DFT results

Formula, Space group, Method, avg. 1NN shell distance (Cd site) [Å]
MnFe5Cd4, P4/mmm, PBEsol, 2.857